DFT results

HSEsol predicts that Ca₁₅Sb₁₆Sr₈Ti (No. 8) has a theoretical energy gap of 1.40 eV. r2SCAN+rVV10 with HSE06 band edges gives a Se antisite on the Te site in In₂SeTe₃Zn (No. 1) (1a site, fractional coordinates 0.39, 0.36, 0.73, growth limit where the defect forms most readily) a formation energy (EF = Eg/2) of 0.03 eV. EV93 predicts that the (11-20) surface of Co4PtNi2 (R3m) (6.4 Å film) has an electronic DOS in a window of about ±0.2 eV centered on the Fermi energy of 1.095 states/eV per atom and a largest atomic spin magnetic moment of 1.999 μB. r2SCAN+rVV10 shifted to the HSE06 gap gives Rb₄S₅Te₂ (No. 8) a theoretical absorption threshold measured from the band-gap energy of 0.20 eV, a direct absorption onset at α = 10 μm⁻¹ of 3.52 eV, a direct optical absorption coefficient α at λ = 589 nm of 0.00 per μm and an ideal solar cell efficiency η (thickness L = 0.5 μm, direct absorption) of 11.6 %. r²SCAN predicts that AuLa₄ (No. 139) has a formation energy from the elements of -0.37 eV atom⁻¹. r²SCAN predicts that AlLa₃S₇Zn (No. 173) has a hole effective mass in the ab plane of 1.2 m_e and a m*h,∥c of 1.7 m_e. r2SCAN with HSE06 band edges gives F on Se's site in GaPSeS3 (P1) (in the growth that favours it most) a formation energy (EF = Eg/2) of 1.26 eV. r²SCAN predicts that Th (Im-3m) has a free-carrier plasma frequency of 6.34 eV, an rms electron group velocity at EF of 5.98 ×10⁵ m/s and an electrical resistivity times electron MFP of 8.03 ×10⁻¹⁶ Ω m². r²SCAN predicts that Fe₆Hf₅Ti (No. 71) has an electric field gradient Vzz at Ti of 0.24 ×10²¹ V/m², an EFG asymmetry parameter η at the Ti site of 0.92, an unsigned quadrupole coupling constant (QCC) of Ti of 1.43 MHz and a highest Ti NQR frequency of 0.280 MHz. r²SCAN gives Ca₂Sn₆Zn₃ (No. 63) an average volume per atom of 24.6 Å³/atom. r²SCAN gives Nb₂O₇Ti (No. 8) an electron mass parallel to the b-axis of 0.52 m_e, an effective electron mass at 4° to the [10−1] direction of 1.3 m_e and a conduction-band effective mass at 25° from the normal to the (001) plane of 2.1 m_e. vdW-DF2 gives Ta substituting for Mo (site 1 of 2) in Mo₃Nb₄W (No. 123) (1 in every 12 substituted) an electronic DOS in a window of about ±0.4 eV centered on the Fermi energy of 0.756 states/eV per atom.